- Sr2CrO4 in P21/c: r²SCAN+U effective mass of electrons 3.90 m₀
- monoclinic LiBS₂O₈ in Pc, monoclinic: DFT (r2SCAN) effective mass of electrons 0.68 m₀
- KNa3TcO5 in C2/m: DFT (r2SCAN) effective mass of electrons 7.20 m₀
- triclinic SrIn₂CrBr₆ (strontium indium chromium bromide) in P1̄, triclinic: r²SCAN+U+rVV10 effective mass of electrons 3.70 m₀
- monoclinic Hf₃S₅Se in Cm, monoclinic: DFT (PBEsol) (remark: doubtful) effective mass of electrons 0.55 m₀
- cubic Sr₂CoTaO₆ (strontium cobalt tantalum oxide) in Fm3̄m, cubic: r²SCAN+U effective mass of electrons 0.70 m₀
- triclinic C₆H₁₆O₄P₂ in P1̄, triclinic, at 4 GPa: optPBE-vdW effective mass of electrons 1.01 m₀
- monoclinic Ca₂BiCrO₆ (calcium bismuth chromium oxide) in P2₁/m, monoclinic: r²SCAN+U effective mass of electrons 0.76 m₀
- orthorhombic Cs₂SbF₅ in Cmcm, orthorhombic: DFT (r2SCAN) effective mass of electrons 1.40 m₀
- monoclinic La(SH)₂Br in P2₁/m, monoclinic: DFT (r2SCAN) effective mass of electrons 1.60 m₀
- trigonal Al₄Se₃S in P3m1, trigonal: r²SCAN+rVV10 effective mass of electrons 0.66 m₀
- orthorhombic Gd₂W₂O₉ (gadolinium tungsten oxide) in Cmcm, orthorhombic: DFT (r2SCAN) effective mass of electrons 1.40 m₀
- monoclinic Na₃ScSb₂Se₆ in C2/m, monoclinic: r²SCAN+rVV10 effective mass of electrons 0.50 m₀
- ZrGeTeSe3 in Cmc21: r²SCAN+rVV10 effective mass of electrons 0.75 m₀
- tetragonal Pb₂MgSSe₂ in I4mm, tetragonal: DFT (PBEsol) (remark: doubtful) effective mass of electrons 0.22 m₀
- Cd3Pb5O8 in Cm: DFT (PBEsol) effective mass of electrons 1.02 m₀
- orthorhombic La₂AgInTe₅ (lanthanum silver indium telluride) in Cmc2₁, orthorhombic: r²SCAN+rVV10 effective mass of electrons 0.50 m₀
- trigonal Al₃Se₂S in P3m1, trigonal: HSE06+D3(BJ) effective mass of electrons 0.46 m₀
- monoclinic FePaV₂O₈ (iron protactinium vanadium oxide) in Cm, monoclinic: r²SCAN+U effective mass of electrons 6.30 m₀
- CdAl2O4 in P-42m: rSCAN effective mass of electrons 0.37 m₀
- monoclinic Ag₂CO₂Br₂ in C2/m, monoclinic: r²SCAN+rVV10 effective mass of electrons 0.50 m₀
- orthorhombic MgZn₂Se₃ (magnesium zinc selenide) in Imm2, orthorhombic: r²SCAN+D3(BJ)-ATM effective mass of electrons 0.16 m₀
- cubic Ba₂MnHfO₆ (barium manganese hafnium oxide) in Fm3̄m, cubic: r²SCAN+U effective mass of electrons 2.70 m₀
- Ag2SO4 in Fd-3m: DFT (r2SCAN) effective mass of electrons 0.47 m₀
- triclinic Y₂SiO₄(CO₃) in P1̄, triclinic: DFT (r2SCAN) effective mass of electrons 4.00 m₀
- cubic Cs₂AgCeCl₆ (cesium silver cerium chloride) in Fm3̄m, cubic: r²SCAN+U effective mass of electrons 16.00 m₀
- triclinic KMn(SeO₄)₂ in P1̄, triclinic: DFT (r2SCAN) effective mass of electrons 25.00 m₀
- rhombohedral Sr₄N₂BrCl in R3̄m, rhombohedral: DFT (r2SCAN) effective mass of electrons 0.56 m₀
- tetragonal Ba₄TiAs₄ (barium titanium arsenide) in P4₂/nmc, tetragonal: r²SCAN+rVV10 effective mass of electrons 0.70 m₀
- orthorhombic Cd(HF₂)₂ in Fddd, orthorhombic: DFT (r2SCAN) effective mass of electrons 0.51 m₀
- orthorhombic RaAg₂SiS₄ in I222, orthorhombic, shear strain of +1.2% between the [010] and [001] directions: hybrid DFT (HSE06) effective mass of electrons 0.25 m₀
- NaSnBr3 in Cmc21, sheet, 1 layer: r²SCAN+rVV10 effective mass of electrons 0.40 m₀